First-principles data

Task: estimate the DFT-r2SCAN result for ZrIrSb (space group #216).
Answer: modulus of rigidity (G) 76.8 GPa, Young's modulus of elasticity 199 GPa, Poisson's coefficient ν 0.30, crystallographic density D$_x$ 10.6 g/cm3, bulk modulus 162 GPa and Ranganathan–Ostoja-Starzewski anisotropy index 0.01

Task: estimate the r2SCAN+rVV10 result for Ba$_2$PtAgN (space group #123).
Answer: modulus of rigidity (G) 29.7 GPa, Young's modulus of elasticity 77.1 GPa, Poisson's coefficient ν 0.30, crystallographic density D$_x$ 7.76 g/cm3, bulk modulus 57.7 GPa and Ranganathan–Ostoja-Starzewski anisotropy index 1.9

Q: What does DFT-r2SCAN give for K$_2$O (space group #62)?
A: The modulus of rigidity (G) is 14 GPa and the Young's modulus of elasticity is 35 GPa.

Q: What does DFT-r2SCAN give for ScNiRhCu (space group #47)?
A: The modulus of rigidity (G) is 70.3 GPa, the Young's modulus of elasticity is 184 GPa, the Poisson's coefficient ν is 0.31, the crystallographic density D$_x$ is 8.28 g/cm3, the bulk modulus is 163 GPa and the Ranganathan–Ostoja-Starzewski anisotropy index is 0.63.

Task: estimate the r2SCAN+U result for La16Ti11ReO48 (space group R-3).
Answer: modulus of rigidity (G) 76 GPa and Young's modulus of elasticity 198 GPa

Q: What does DFT-r2SCAN give for ordered Mg$_{0.5}$Zn$_{0.5}$Se (space group #122)?
A: The modulus of rigidity (G) is 22 GPa and the Young's modulus of elasticity is 59 GPa.

Task: estimate the DFT-r2SCAN result for ThFeAsN (space group P4/nmm).
Answer: modulus of rigidity (G) 50 GPa and Young's modulus of elasticity 126 GPa

Q: What does DFT-r2SCAN give for DyNi2B2C (space group I4/mmm)?
A: The modulus of rigidity (G) is 82 GPa and the Young's modulus of elasticity is 216 GPa.

Q: What does DFT-r2SCAN give for HfTi2In (space group P4/mmm)?
A: The modulus of rigidity (G) is 58.0 GPa, the Young's modulus of elasticity is 146 GPa, the Poisson's coefficient ν is 0.26, the crystallographic density D$_x$ is 8.32 g/cm3, the bulk modulus is 102 GPa and the Ranganathan–Ostoja-Starzewski anisotropy index is 1.1.

Task: estimate the r2SCAN+rVV10 result for C$_7$H$_6$N$_6$O$_2$ (space group #2).
Answer: modulus of rigidity (G) 5.9 GPa, Young's modulus of elasticity 16.0 GPa, Poisson's coefficient ν 0.35, crystallographic density D$_x$ 1.65 g/cm3, bulk modulus 15.5 GPa and Ranganathan–Ostoja-Starzewski anisotropy index 4.8

Q: What does DFT-r2SCAN give for Li2MnGe (space group I4/mmm)?
A: The modulus of rigidity (G) is 28 GPa and the Young's modulus of elasticity is 70 GPa.

Task: estimate the DFT-r2SCAN result for W$_2$Mn$_3$Co (space group #166).
Answer: modulus of rigidity (G) 142 GPa, Young's modulus of elasticity 346 GPa, Poisson's coefficient ν 0.22, crystallographic density D$_x$ 12.8 g/cm3, bulk modulus 201 GPa and Ranganathan–Ostoja-Starzewski anisotropy index 0.08

Q: What does DFT-r2SCAN give for MgMnPdPt (space group #119)?
A: The modulus of rigidity (G) is 56.0 GPa, the Young's modulus of elasticity is 148 GPa, the Poisson's coefficient ν is 0.32, the crystallographic density D$_x$ is 10.4 g/cm3, the bulk modulus is 138 GPa and the Ranganathan–Ostoja-Starzewski anisotropy index is 1.7.

Task: estimate the DFT-r2SCAN result for Nb$_3$RhC (space group #63).
Answer: modulus of rigidity (G) 82.9 GPa, Young's modulus of elasticity 222 GPa, Poisson's coefficient ν 0.34, crystallographic density D$_x$ 8.77 g/cm3, bulk modulus 230 GPa and Ranganathan–Ostoja-Starzewski anisotropy index 0.48

Task: estimate the DFT-r2SCAN result for ZrPt5Sb (space group P4/mmm).
Answer: modulus of rigidity (G) 53.4 GPa, Young's modulus of elasticity 147 GPa, Poisson's coefficient ν 0.37, crystallographic density D$_x$ 15.9 g/cm3, bulk modulus 192 GPa and Ranganathan–Ostoja-Starzewski anisotropy index 0.89

Q: What does DFT-r2SCAN give for BiMg$_2$ScO$_6$ (space group #146)?
A: The modulus of rigidity (G) is 85.6 GPa, the Young's modulus of elasticity is 216 GPa, the Poisson's coefficient ν is 0.26, the crystallographic density D$_x$ is 5.74 g/cm3, the bulk modulus is 152 GPa and the Ranganathan–Ostoja-Starzewski anisotropy index is 0.03.